Task: estimate the r2SCAN+rVV10, against HSE06's band edges result for copper on the indium site (Cu<sub>In</sub>) in ordered InAs<sub>0.75</sub>P<sub>0.25</sub> in Pmm2.
Answer: E<sub>A</sub> − E<sub>V</sub> 0.17 eV and deepest defect energy level (above the VBM or below the CBM, whichever is closer) 0.17 eV

Q: What does r2SCAN, against HSE06's band edges give for iron on the silicon site (Fe<sub>Si</sub>) in Cu<sub>2</sub>ZnSiTe<sub>2</sub>Se<sub>2</sub> in C2?
A: The E<sub>A</sub> − E<sub>V</sub> is 0.14 eV and the deepest defect energy level (above the VBM or below the CBM, whichever is closer) is 0.14 eV.

Q: What does r2SCAN, against HSE06's band edges give for Li on Zn's site in MgZn4TeO8 in P43212?
A: The E<sub>A</sub> − E<sub>V</sub> is 1.08 eV and the deepest defect energy level (above the VBM or below the CBM, whichever is closer) is 1.08 eV.

Q: What does r2SCAN, against HSE06's band edges give for cobalt on the hafnium site (Co<sub>Hf</sub>) in magnesium hafnium nitride MgHfN<sub>2</sub> in I4<sub>1</sub>/amd?
A: The E<sub>A</sub> − E<sub>V</sub> is 0.56 eV and the deepest defect energy level (above the VBM or below the CBM, whichever is closer) is 0.56 eV.